Simulation summary

When CoV2S4 in C2/m is calculated with r²SCAN, the lattice vibrational entropy at 50 K is 9.1 J/(mol K), the lattice vibrational entropy at 100 K is 41.3 J/(mol K), the lattice vibrational entropy at 200 K is 116.2 J/(mol K), the lattice vibrational entropy at 298 K is 175.0 J/(mol K), the lattice vibrational entropy at 600 K is 289.1 J/(mol K) and the lattice vibrational entropy at 1000 K is 376.6 J/(mol K).
We ran r²SCAN on SrGa4O7 in Pmn21, #31 and found that its lattice vibrational entropy at 50 K is 28 J/(mol K), its lattice vibrational entropy at 100 K is 83 J/(mol K), its lattice vibrational entropy at 200 K is 182 J/(mol K), its lattice vibrational entropy at 298 K is 264 J/(mol K), its lattice vibrational entropy at 600 K is 440 J/(mol K) and its lattice vibrational entropy at 1000 K is 586 J/(mol K).
We ran r²SCAN on Ca3NF3 in Pm-3m, #221 and found that its lattice vibrational entropy at 50 K is 7.0 J/(mol K), its lattice vibrational entropy at 100 K is 38.5 J/(mol K), its lattice vibrational entropy at 200 K is 110.6 J/(mol K), its lattice vibrational entropy at 298 K is 168.0 J/(mol K), its lattice vibrational entropy at 600 K is 281.4 J/(mol K) and its lattice vibrational entropy at 1000 K is 368.2 J/(mol K).
We ran r²SCAN on LiErP4O12 in C2/c, #15 and found that its lattice vibrational entropy at 50 K is 18 J/(mol K), its lattice vibrational entropy at 100 K is 68 J/(mol K), its lattice vibrational entropy at 200 K is 176 J/(mol K), its lattice vibrational entropy at 298 K is 275 J/(mol K), its lattice vibrational entropy at 600 K is 508 J/(mol K) and its lattice vibrational entropy at 1000 K is 713 J/(mol K).
When Ga2VO4 in Imma, #74 is calculated with r2SCAN+U, the lattice vibrational entropy at 50 K is 4.2 J/(mol K), the lattice vibrational entropy at 100 K is 21.0 J/(mol K), the lattice vibrational entropy at 200 K is 70.0 J/(mol K), the lattice vibrational entropy at 298 K is 116.2 J/(mol K), the lattice vibrational entropy at 600 K is 220.5 J/(mol K) and the lattice vibrational entropy at 1000 K is 305.2 J/(mol K).
We ran r²SCAN on GdO2 in C2/m, #12 and found that its lattice vibrational entropy at 50 K is 4.5 J/(mol K), its lattice vibrational entropy at 100 K is 17.1 J/(mol K), its lattice vibrational entropy at 200 K is 43.8 J/(mol K), its lattice vibrational entropy at 298 K is 66.0 J/(mol K), its lattice vibrational entropy at 600 K is 112.2 J/(mol K) and its lattice vibrational entropy at 1000 K is 149.1 J/(mol K).
When Ag2MnGeS4 in I-4, #82 is calculated with r²SCAN, the lattice vibrational entropy at 50 K is 52.8 J/(mol K), the lattice vibrational entropy at 100 K is 115.2 J/(mol K), the lattice vibrational entropy at 200 K is 214.4 J/(mol K), the lattice vibrational entropy at 298 K is 284.0 J/(mol K), the lattice vibrational entropy at 600 K is 416.8 J/(mol K) and the lattice vibrational entropy at 1000 K is 517.6 J/(mol K).
When Cu6GeMoS8 in P63mc, #186 is calculated with r²SCAN, the lattice vibrational entropy at 50 K is 48 J/(mol K), the lattice vibrational entropy at 100 K is 149 J/(mol K), the lattice vibrational entropy at 200 K is 334 J/(mol K), the lattice vibrational entropy at 298 K is 469 J/(mol K), the lattice vibrational entropy at 600 K is 733 J/(mol K) and the lattice vibrational entropy at 1000 K is 933 J/(mol K).